DFT results

DFT (r2SCAN) run on rhombohedral Ba2RhPtGa6 [R-3m] finished: V_zz(Ba) = -9.73 ×10²¹ V/m², η_Q(Ba) = 0.00, absolute value of eQV_zz/h at the barium nucleus = 55.5 MHz, frequency of the uppermost Ba NQR line = 27.7 MHz, V_zz(Ga) = -9.71 ×10²¹ V/m², η_Q(Ga) = 0.56
r2SCAN+rVV10 run on triclinic C28H40Cl4N2Nb [P1] finished: net spin moment = 0.01 Bohr magnetons per atom
hybrid DFT (HSE06) run on MgRu2O6 [P42/mnm] finished: computed min. direct gap = 1.45 eV
DFT (r2SCAN) run on tetragonal NbVPt6 [P4/mmm] finished: μ_Nb = 0.13 μB, μ_V = 1.98 μB
DFT (PBEsol) run on rhombohedral InGaAl2N3P [R3m], 2 + 2 superlattice finished: cell volume per atom = 13.8 Å^3/atom
DFT (r2SCAN) run on ZnO, (Si_Zn–Cu_Zn) defect complex finished: ε(2+/+) − E_v = 0.78 eV
DFT (r2SCAN) run on rhombohedral LuBiO2 [R-3m] finished: average phonon frequency = 239 cm^-1, Debye temperature from the mean phonon frequency = 459 K, widest gap in the phonon density of states = 46 cm^-1, zero-point vibrational energy (ZPVE) = 44.5 meV per atom, specific heat at constant volume at 298 K = 0.208 J g⁻¹ K⁻¹
hybrid DFT (HSE06) run on pyrite-type RuTe2, at 2 GPa finished: computed lowest direct bandgap = 1.003 eV
DFT (r2SCAN) run on orthorhombic LiMnH3 [Pmmn] (remark: the magnetic order is undecided) finished: largest local moment = 2.50 μB, magnetization = 0.98 T, Fermi-level spin polarization magnitude = 76 %, energy gain of the FM state over the most stable alternative spin configuration = 3 meV per magnetic atom
r2SCAN+rVV10 run on orthorhombic C8H8Cl4N4Pt [Cmce] finished: splitting of the top two valence bands = 0.00 eV
r2SCAN+rVV10 run on monoclinic K2In2Sb2O [C2/m] finished: cell volume per atom = 28.6 Å^3/atom
r2SCAN with HSE06 band edges run on monoclinic Zn3(AsO4)2 [P21/c], point defect As_i finished: unpaired-electron count n_unp at a net charge of +3 = 0.00, unpaired-electron count n_unp at a net charge of +2 = 1, unpaired-electron count n_unp at a net charge of +1 = 0.00